First-principles data

Formula  Symmetry  System  Theory  Remark  Result
ZrRh  Cmcm  (010) slab  r²SCAN  -  work function Φ 3.90 eV
C16H18Cl2N2O10Pd  P-1  -  r2SCAN with spin–orbit coupling  -  VB spin splitting 0.00 meV; valence-band spin-splitting constant 0.00 eV Å; conduction band spin-splitting energy 0.00 meV; conduction-band spin-splitting coefficient α 0.00 eV Å
LaAu2Ga3  P6/mmm  -  r²SCAN  -  mean Bader basin volume V_Bader of La 22.5 Å³; mean Bader basin volume V_Bader of Au 22.2 Å³; mean Bader basin volume V_Bader of Ga 17.4 Å³
CuInCr4Te8  F-43m  -  r2SCAN with spin–orbit coupling  -  orbital magnetic moment of copper with spins along the a axis 0.003 μB; orbital magnetic moment of chromium with spins along the a axis 0.016 μB
AgCuGa2Se4  I-4  Mg at the Ga position (Mg(Ga)), 2d site at (0, 0.5, 0.75)  r2SCAN with HSE06 band edges  -  E(0/-) - E_VBM 0.05 eV; E_CBM - E(0/-) 1.26 eV
CeS2  Pnma  -  HSE06  -  theoretical energy band gap 1.05 eV
CsNaTe  P4/nmm  -  r2SCAN+rVV10  -  specific heat cv at 298 K 0.259 J/(g K)
AuRe on amorphous ZrO2  -  -  r2SCAN with HSE06 band edges  a learned potential made the glass; doubtful  hole barrier height 3.422 eV
Ca3AuZn  C2/m  -  r²SCAN  -  imaginary part of the interband dielectric function at 3 eV 2.7; imaginary part of the interband dielectric function at 5 eV 3.6
Be2Zn3Se3Te2  R3m  under 1 GPa pressure  r²SCAN  -  mh* (harmonic average over directions) 0.329 m0
TiNiSb  F-43m  -  PBEsol  -  density 7.49 g/cc; formation energy ΔEcp relative to the most competing phases 49 meV per atom; N(EF) 1.06 per eV per atom
Cu2ZnGeTe3S  Cm  electrons in the conduction band  HSE06 with spin–orbit coupling  -  (S²σ/τ)_max at T = 300 K subject to abs(S) ≥ 100 μV/K 1.9 ×10¹⁰ W/(m K² s); (S²σ/τ)_max at T = 600 K subject to abs(S) ≥ 100 μV/K 11 ×10¹⁰ W/(m K² s)
CdHg2ZnS4  P3m1  -  r²SCAN  -  volume 24.2 Å^3/atom
Hf6AlN  R-3  -  r²SCAN  -  single-crystal elastic constant C15 -19.8 GPa
PdSbO4  I41md  -  r²SCAN  -  magnetic transition temperature from mean-field theory (MFT) 448 K; Weiss constant θ 448 K
H-terminated diamond (001)–Ti3SiC2 interface  -  -  r2SCAN with HSE06 band edges  this method failed its lab check  electron barrier height 4.84 eV
Zr2PdAs3  P-4m2  -  PET-MAD-S 1.6 (machine-learned potential)  -  lowest Γ-point phonon frequency excluding acoustic modes (imaginary reported as negative) 59.03 cm^-1
MgLaNO  Pca21  (100) slab, film thickness 11.4 Å  AM05  doubtful: it includes the strain energy of another functional's geometry  surface formation energy 0.84 J/m2
Y3Zn2Si4  C2/m  -  r²SCAN  -  single-crystal elastic constant C46 -5.1 GPa
Ra2ZrTiO6  Fm-3m  -  PBEsol+U  -  ⟨ε∞⟩ 5.540; long-wavelength index of refraction (isotropic average) 2.354; birefringence n∥ − n⊥ relative to the optic axis 0.000
NaY(NH2)4  Cc  -  r²SCAN  -  Eg (r2SCAN, no SOC) 3.50 eV
Ca14Si19  R-3c  -  r²SCAN  metallic, and in good metals electrons carry most of the heat  K/μ 1.46; longitudinal sound velocity vL 6.89 km s⁻¹; shear wave velocity 4.13 km s⁻¹; mean sound velocity vm 4.57 km s⁻¹; ΘD 482 K; minimum lattice thermal conductivity 1.1 W/m·K
RbNaAg4Au2S4  C2/m  -  HSE12  doubtful: the cell and its end members may not have kept one structure  E_mix (ref. RbAg2AuS2 and NaAg2AuS2, both C2/m) 7.760 meV per atom
Pd3Si4  C2/m  -  SevenNet-l3i5 (machine-learned potential)  without LO-TO splitting  top zone-centre optical mode 372 cm^-1
Y2MgPtO6  R3  -  r²SCAN  -  single-crystal elastic constant C11 275 GPa; single-crystal elastic constant C12 144 GPa; single-crystal elastic constant C13 94.6 GPa; single-crystal elastic constant C33 113 GPa; single-crystal elastic constant C44 75.9 GPa; single-crystal elastic constant C14 -14.3 GPa
TlMnScF6  P312  -  r2SCAN+U shifted to the HSE06 gap  -  threshold energy for direct absorption of 1 per micrometer 5.82 eV; theoretical energy difference ΔE (absorption onset minus band gap) 0.40 eV; threshold energy for direct absorption of 10 per micrometer 6.98 eV; direct-transition absorption coefficient α(589 nm) 0.00 per μm; theoretical maximum power conversion efficiency of a 0.5 μm thick solar cell from direct absorption 0.0 %
Na2SrMnBr6  R3  -  r2SCAN+U+rVV10  -  energy above the ground-state hull 48 meV per atom; density 3.71 g/cc
Sc6In2ON  Fm-3m  -  r²SCAN  -  real dielectric function ε1(633 nm) 0.96; optical dielectric constant (imaginary part, 633 nm) 16
Zn3Ga3Sn  P63/mmc  -  r²SCAN  -  Zn 3d contribution to N(EF) in states per eV per Zn atom 0.011; Ga 4s contribution to N(EF) in states per eV per Ga atom 0.079; Ga 4p contribution to N(EF) in states per eV per Ga atom 0.34; Sn 5s contribution to N(EF) in states per eV per Sn atom 0.069; Sn 5p contribution to N(EF) in states per eV per Sn atom 0.45
Ca3BiP  Pm-3m  start: HSE06  G0W0@HSE06  -  lowest direct HSE06+G0W0 bandgap 0.77 eV; minimum direct gap minus fundamental gap (G0W0 on HSE06) 0.00 eV
Ag5PTe2S4  Amm2  -  r²SCAN  -  λ at the reflectance dip 500 nm; reflectivity at the dip 28 %
Mg3Ta4O12F2  P3  -  r²SCAN  -  volume 11.5 Å^3/atom